Simulation summary

Compound  Symmetry  Functional  Remark  Log moment slope with log volume  Hydrostatic bulk modulus [GPa]
Mn2Sn  P63/mmc  r2SCAN meta-GGA  -  0.57  68.8
Ti$_{6}$InSn  Amm2, #38  r2SCAN meta-GGA  -  2.51  110
Ta$_{2}$VPt$_{3}$  Pmma, #51  r2SCAN meta-GGA  -  2.05  245
Fe2Sb  P4/nmm  r2SCAN meta-GGA  -  0.48  92.9
Sc$_{6}$PdSn$_{2}$  P$\bar{6}$2m, #189  r2SCAN meta-GGA  -  0.18  75.4
DyCrB$_{4}$  Pbam, #55  r2SCAN meta-GGA  4f moments left out  2.11  205
Y$_{4}$Co$_{3}$Zn  Pmm2, #25  r2SCAN meta-GGA  -  1.17  62.3
VCo4Ge2  R-3m  r2SCAN meta-GGA  -  3.38  165
Sc$_{6}$NiBi$_{2}$  P$\bar{6}$2m, #189  r2SCAN meta-GGA  -  0.46  72.3
La$_{5}$Au  P4/mmm, #123  r2SCAN meta-GGA  -  1.10  33.2
TiVP$_{2}$  P$\bar{3}$m1, #164  r2SCAN meta-GGA  -  1.97  121
RhIrTaO$_{6}$  P4$_{2}$nm, #102  r2SCAN meta-GGA  -  0.21  266